Ag5Au3 (P2/m)
functional: EAM (force field)
cell volume V (Z = 1): 134.9 Å³

hexagonal elpasolite Cs2NaCrF6
functional: r2SCAN
conventional cell volume (hexagonal axes): 1016 Å³
number of atoms in the cell: 60

Nb (Fm-3m)
functional: AM05
cell volume: 72.17 Å³
number of atoms in the cell: 4

HfFeRh2 (Fm-3m)
functional: r2SCAN
unit cell volume (Z = 4): 243.0 Å³
volume per atom: 15.19 Å³

Mo3N2 (P63/mcm)
functional: r2SCAN
conventional cell volume: 224.6 Å³
number of formula units Z: 4
volume per atom: 11.23 Å³

URuAs2 (P4/nmm)
functional: r2SCAN
unit cell volume (8 atoms): 154.3 Å³
volume per atom: 19.29 Å³

PbTiCSe (P3m1)
functional: rev-vdW-DF2
unit-cell volume (4 atoms): 82.86 Å³
volume per atom: 20.71 Å³

Cs2MgTe2 (Ibam)
functional: r2SCAN
volume of the conventional unit cell (Z = 4): 912.0 Å³

Cd2AsI (I-42d)
functional: r²SCAN+rVV10
cell volume: 532.3 Å³
number of formula units Z: 4

diantimony trisulfide (R-3m)
functional: PBE+D3(BJ)
volume of the conventional unit cell (hexagonal axes): 354.1 Å³
number of formula units Z: 3

MgPd2Ga (P63/mmc)
functional: PBEsol
cell volume: 130.5 Å³
number of atoms in the cell: 8

CrP2 (P-6m2)
functional: r2SCAN
volume of the unit cell: 43.12 Å³
number of atoms in the cell: 3
volume per atom: 14.37 Å³

Tl2SnF6 (P-3m1)
functional: PBE
unit cell volume: 165.8 Å³
number of atoms in the cell: 9

AgAuAl2 (P-1)
functional: r2SCAN
volume of the conventional unit cell: 270.8 Å³
number of formula units Z: 4

monoclinic NaOH (P21/m)
functional: PBE
unit cell volume (6 atoms): 67.37 Å³

titanium oxide sulfate (C2/c)
functional: r²SCAN+rVV10
cell volume: 341.6 Å³
number of atoms in the cell: 28

GdS2 (P21/c)
functional: r2SCAN
unit cell volume: 248.9 Å³
number of formula units Z: 4

Nb3Hg2 (I4/mmm)
functional: HISS
cell volume V (10 atoms): 189.3 Å³

YZrNi2Ge4 (Immm)
functional: r2SCAN
unit cell volume: 534.7 Å³
number of atoms in the cell: 32

NbCrAs (Pnma)
functional: PBE
unit cell volume (Z = 4): 180.1 Å³

FeIr3 (Fmmm)
functional: PBEsol
volume of the unit cell (Z = 4): 214.2 Å³

NbRuAl (Cmcm)
functional: HSE06
cell volume (Z = 4): 186.9 Å³
volume per atom: 15.58 Å³

GeIn2S2Te2 (Imm2)
functional: PBE
cell volume (Z = 2): 417.5 Å³
volume per atom: 29.82 Å³

GaVO4 (I-4m2)
functional: PBE
conventional cell volume (Z = 2): 135.8 Å³

WRuO4 (Cmmm)
functional: r2SCAN
unit-cell volume (Z = 2): 130.2 Å³

LaMn2Ge2 (I4/mmm)
functional: r2SCAN
volume of the conventional unit cell (Z = 2): 197.3 Å³

FrPdH (Cmcm)
functional: optB88-vdW
unit cell volume: 327.0 Å³
number of atoms in the cell: 12

Cr3ZnB (P4mm)
functional: r2SCAN
unit cell volume (Z = 1): 67.45 Å³

Pd9Ge2Te6 (Cm)
functional: r2SCAN
volume of the conventional unit cell (34 atoms): 736.4 Å³

BaCaSi4 (P-3m1)
functional: PET-OMat-S (machine-learned potential)
unit cell volume: 140.9 Å³
number of formula units Z: 1

Y4HfRu (P4/mmm)
functional: PET-MAD-S 1.6 (machine-learned potential)
cell volume (6 atoms): 161.8 Å³

AgTi4 (I4/mmm)
functional: vdW-DF-cx
conventional cell volume: 166.1 Å³
number of atoms in the cell: 10
volume per atom: 16.61 Å³